Simulation summary

## elpasolite K₂NaCrF₆
DFT (r2SCAN) results
cell volume (Z = 4): 558.0 Å³

## beryllium silver tin sulfide (BeAg₂SnS₄) in I-4, No. 82
PET-MAD-S 1.6 (machine-learned potential) results
unit cell volume (16 atoms): 340.1 Å³

## lead germanide (Pb₃Ge₇) in I-4m2, No. 119
DFT (r2SCAN) results
volume of the unit cell (20 atoms): 559.6 Å³

## LiScS2 in P-6m2
PET-MAD-S 1.6 (machine-learned potential) results
unit cell volume (4 atoms): 83.68 Å³
volume per atom: 20.92 Å³

## ordered AgCd₀.₅Zn₁.₅GaS₄ in P1, No. 1
hybrid DFT (HSE06) results
unit cell volume: 344.5 Å³
number of atoms in the cell: 16
volume per atom: 21.53 Å³

## Cs₃KRb₂Au₃Cl₃ in Cm, No. 8
DFT (r2SCAN) results
conventional cell volume (Z = 2): 988.5 Å³

## Cu₂ZnSiS₃Se in Cm, No. 8
r2SCAN+SOC results
unit-cell volume (Z = 2): 298.3 Å³
volume per atom: 18.64 Å³

## ordered CdSe₀.₅Te₀.₅ in P3m1, No. 156
vdW-DF2 results
unit cell volume: 143.4 Å³
number of atoms in the cell: 4

## Na-Pd-Pb compound Na₈Pd₉Pb₃ in Cmm2, No. 35
DFT (r2SCAN) results
volume of the conventional unit cell (40 atoms): 828.4 Å³

## CAsF₅N₂OS₂ in P2₁/c, No. 14
r2SCAN+D3(BJ) results
cell volume: 676.3 Å³
number of formula units Z: 4

## L1₁-ordered PtCu
SevenNet-l3i5 (machine-learned potential) results
cell volume V (hexagonal axes, Z = 3): 84.09 Å³

## LiGaSSe in I2₁2₁2₁, No. 24
OFR2 results
unit cell volume: 337.1 Å³
number of atoms in the cell: 16

## lead iodide (PbI₂) in P4₂/mnm, No. 136
PET-OMAD-S (machine-learned potential) results
unit cell volume: 269.1 Å³
number of formula units Z: 2
volume per atom: 44.85 Å³

## Mg-Sn compound Mg₉Sn₅ in P6₃/m, No. 176
DFT (r2SCAN) results
unit cell volume (Z = 2): 668.6 Å³

## yttrium nitride (YN) in P6₃/mmc, No. 194
MACE-MPA-0 (machine-learned potential) results
volume of the unit cell: 69.43 Å³
number of atoms in the cell: 4
volume per atom: 17.36 Å³

## InPo in P6₃/mmc, No. 194
r2SCAN+rVV10 results
cell volume V (8 atoms): 305.1 Å³